Computed values

formula & symmetry & method & calculated Kane energy at the minimum direct band gap [eV] \\
\hline
calcium hafnium oxide (Ca$_2$Hf$_5$O$_{12}$) & P1, #1 & DFT (r2SCAN) & 0.04 \\